Computed values

ZrO2 glass, W substituting for Zr
functional: hybrid DFT (HSE06)
remark: this method failed its lab check; a learned potential made the glass
standard deviation over sites of the transition level above valence band (+2/+1): 0.13 eV
standard deviation over sites of the transition level above valence band (+1/0): 0.17 eV
standard deviation over sites of the transition level above valence band (0/-1): 0.12 eV

Al3NO3 glass, native N interstitial
functional: hybrid DFT (HSE06)
remark: this method failed its lab check in oxides; a learned potential made the glass
standard deviation over sites of the transition level above valence band (+1/0): 0.55 eV
standard deviation over sites of the transition level above valence band (0/-1): 0.28 eV
standard deviation over sites of the transition level above valence band (-1/-2): 0.77 eV
standard deviation over sites of the transition level above valence band (-2/-3): 0.33 eV
standard deviation over sites of the transition level above valence band (+1/-1): 0.31 eV
standard deviation over sites of the transition level above valence band (0/-2): 0.39 eV

amorphous WO3, Nb on W's site
functional: hybrid DFT (HSE06)
remark: this method failed its lab check; a learned potential made the glass; the carrier often lies away from the defect
standard deviation over sites of the transition level above valence band (-1/-2): 0.22 eV
standard deviation over sites of the transition level above valence band (-2/-3): 0.14 eV
standard deviation over sites of the transition level above valence band (-1/-3): 0.17 eV